First-principles data

1. F-43m GaN(110) on P-4m2 CdZnTe2(100) [zincblende (110)]: r2SCAN+rVV10 with HSE06 band edges valence-band edge of GaN above that of CdZnTe2 -1.27 eV, conduction-band edge of GaN above that of CdZnTe2 0.207 eV
2. Ni (001)/β-gallia-type Al2O3 (100) stack: r2SCAN+rVV10 (remark: this method failed a lab check: a work of adhesion's change between two substrates) work of separation 0.910 J m-2, W_adh (upper limit 2 × metal surface energy) 0.907 J m-2, Young–Dupré contact angle 134 °; vs experiment: Ni on Al2O3 (α): work of adhesion 0.645 J/m² (solid metal, hydrogen atmosphere, high temperature, contact angle)
3. SrCa2As2 (space group No. 164), holes: r2SCAN + spin-orbit coupling peak τ-scaled power factor σS²/τ at 300 K 5.6 ×10¹⁰ W/(m K² s), peak τ-scaled power factor σS²/τ at 600 K 14 ×10¹⁰ W/(m K² s), peak τ-scaled power factor σS²/τ at 900 K 25 ×10¹⁰ W/(m K² s)
4. Th3PN3 (space group No. 160), temperature: 300, mass of: Th, mass: 91.0: Boltzmann equation in r2SCAN, with Th's mass set to 91 average lattice thermal conductivity at 300 K (BTE, r2SCAN) with the atomic mass of one element changed 9.33 W/(m K), largest principal value of the r2SCAN BTE lattice thermal conductivity tensor at 300 K with the mass of one element artificially altered 10.69 W/(m K), lattice thermal conductivity along the least conductive direction at 300 K (BTE, r2SCAN, one element's atomic mass modified) 6.61 W/(m K), κ_lat anisotropy ratio (max/min) at 300 K from the r2SCAN phonon BTE with mass substitution on a single element 1.62, orientationally averaged lattice thermal conductivity κl at 300 K with monoisotopic elements and mass substitution on one species (Peierls–Boltzmann equation, r2SCAN) 9.33 W/(m K), mean relative phonon linewidth at 300 K (BTE, r2SCAN, one element's mass changed) 1.82 %
5. GdAu2Mg (space group No. 225): PET-OMat-S (machine-learned potential) G_Hill 10.30 GPa, modulus of elasticity (Hill average) 29.55 GPa, second-order elastic constant C11 92.88 GPa, second-order elastic constant C12 66.21 GPa, second-order elastic constant C44 8.66 GPa, polycrystalline Poisson's ratio ν (Hill average) 0.434
6. Y3Zn4Si2 (space group No. 12): r2SCAN meta-GGA average volume per atom 19.6 Å^3/atom
7. Mg6CoO7 (space group No. 148): HSE06 hybrid DFT high-frequency relative permittivity 3.19, wavenumber of the lowest optical phonon at the Γ point 224 cm-1, ω_max(Γ) with LO–TO splitting 703 cm-1
8. ScPd3Sn (space group Cmcm), 119Sn Mössbauer spectrum: r2SCAN meta-GGA isomeric shift of Sn referred to CaSnO3 or SnO2 1.40 mm/s, Mössbauer quadrupole splitting of tin -0.20 mm/s, electric field gradient Vzz at Sn 2.31 ×10²¹ V/m², tin electric field gradient (EFG) asymmetry parameter 0.59